Computed values

compound  space group  case  theory  remark  result
scheelite-type LuVO4  I41/a  electrons  HSE06 + SOC  -  Seebeck coefficient α for a doping density of 1e+18/cm³ at 900 K -790 μV/K; Seebeck coefficient α for a doping density of 1e+19/cm³ at 900 K -592 μV/K; Seebeck coefficient α for a doping density of 1e+20/cm³ at 900 K -395 μV/K; Seebeck coefficient α for a doping density of 1e+21/cm³ at 900 K -210 μV/K
Cs<sub>2</sub>ReCl<sub>5</sub>F  No. 107  -  r²SCAN+rVV10  -  first-neighbor distance r(Re–F) 1.95 Å; first-neighbor distance r(Re–Cl) 2.37 Å; first-neighbor distance r(Cs–Cl) 3.54 Å
AgCuAl<sub>2</sub>Te<sub>4</sub>  No. 82  -  r²SCAN+rVV10 and r²SCAN  -  max. longitudinal piezo coefficient e 0.03 C/m2; maximum longitudinal piezoelectric strain constant 0.5 pC/N; largest shear component of the piezoelectric strain tensor 1.5 pC/N; hydrostatic piezoelectric strain coefficient (magnitude) 0.0 pC/N; longitudinal g<sub>max</sub> 5.9 mV m/N; largest squared electromechanical coupling coefficient for thickness vibration 0.0 %
BaRhBiAs  No. 129  -  r²SCAN+rVV10  -  magnetic moment per atom 0.12 μB per atom
orthorhombic CaTiO<sub>3</sub>(010)/cubic CaO(100) heterojunction  -  -  r²SCAN+rVV10 with HSE06 band edges  -  valence band offset (CaTiO<sub>3</sub> relative to CaO) -0.144 eV; conduction band offset (CaTiO<sub>3</sub> relative to CaO) -1.53 eV
CuAl<sub>3</sub>P<sub>2</sub>Te<sub>2</sub>  No. 115  -  PBEsol, with the gap widened to HSE06's  -  ion-clamped dielectric constant (E<sub>g</sub> increased to the HSE06 value) 8.0; static dielectric constant with the band gap corrected to the HSE06 value 9.9
Ti<sub>2</sub>Pt<sub>8</sub>Zn<sub>3</sub>InGa<sub>2</sub>  No. 139  -  r²SCAN  doubtful: two programs disagree under PBEsol  refractive index at a wavelength of 589 nm 4.226; refractive index at a wavelength of 193 nm 1.468
MnHg<sub>3</sub>Se<sub>4</sub>  No. 215  +1% biaxial strain in the (111) plane  AM05+SOC  -  calculated electronic band gap 0.00 eV